cubic SbRb3 by PBE+D3(BJ) => unit-cell volume 670.2 Å³, number of formula units Z 4, volume per atom 41.89 Å³
monoclinic AgCNS by SevenNet-l3i5+D3(BJ) (machine-learned potential) => cell volume 547.7 Å³, number of formula units Z 8
Mo2Ta3Nb4 (space group P-3m1, No. 164) by HISS => volume of the conventional unit cell 155.8 Å³, number of formula units Z 1
Ca2Rh (space group Fm-3m) by r2SCAN+D3(BJ)-ATM+SOC => unit cell volume 320.2 Å³, number of formula units Z 4
GaInSe2I2 (space group P1, No. 1) by PET-OMat-S+D3(BJ) (machine-learned potential) => volume of the unit cell 194.8 Å³, number of formula units Z 1
GaScAg2SSe3 (space group P1, No. 1) by r2SCAN => cell volume (8 atoms) 202.5 Å³, volume per atom 25.31 Å³
Sn2In6Ca (space group Fmmm, No. 69) by r2SCAN => unit cell volume 958.0 Å³, number of formula units Z 4, volume per atom 26.61 Å³
BaRbP (space group F-43m, No. 216) by PBEsol => unit-cell volume 451.7 Å³, number of atoms in the cell 12